Calculated properties

formula	case	theory	remark	result
amorphous Si2N2O	Ir on Si's site, mean over sites, Fermi level at the valence band's top, against fcc Ir and Si	DFT (r2SCAN)	the same calculation in HSE06 failed its lab check in oxides; a learned potential made the glass	defect formation energy (q = +1) 6.59 eV; defect formation energy (q = 0) 7.01 eV; defect formation energy (q = -1) 8.55 eV; defect formation energy (q = -2) 11.17 eV
melt-quenched amorphous ZrSiO4	Nb_Zr, mean over sites, Fermi level at the valence band's top, against bcc Nb and ω-Zr	DFT (r2SCAN)	the same calculation in HSE06 failed its lab check; a learned potential made the glass	defect formation energy (q = +1) 0.09 eV; defect formation energy (q = 0) 3.12 eV; defect formation energy (q = -1) 6.92 eV